Simulation summary

O4 Sn3 (space group C2/m)
functional: r2SCAN+rVV10
conventional cell volume: 226.2 Å³
number of formula units Z: 2

L12 NbZn3 (space group Pm-3m)
functional: r²SCAN
unit cell volume: 59.80 Å³
number of formula units Z: 1

Cs3LiSn4 (space group Pmmn)
functional: GGA-PBE
volume of the unit cell: 732.3 Å³
number of atoms in the cell: 16

Pd2 Pt1 (space group P-3m1)
functional: optB88-vdW
unit cell volume: 46.15 Å³
number of atoms in the cell: 3

Li1 Lu1 Se1 Te1 (space group P3m1)
functional: PET-MAD-S 1.6 (machine-learned potential)
unit-cell volume (4 atoms): 108.1 Å³

Cr2ThSi2O8 (space group P422)
functional: r2SCAN+U
unit cell volume (13 atoms): 144.7 Å³

Pt1 S2 Se1 Sn1 Te1 (space group Pm)
functional: SevenNet-l3i5+D3(BJ) (machine-learned potential)
remark: doubtful: it relaxed to a cell whose proportions differ from the given one's by over 8%
unit cell volume: 275.1 Å³
number of formula units Z: 2
volume per atom: 22.92 Å³

Hf1 Nb2 Ta2 (space group C2/m)
functional: HSE06
unit cell volume: 188.2 Å³
number of atoms in the cell: 10
volume per atom: 18.82 Å³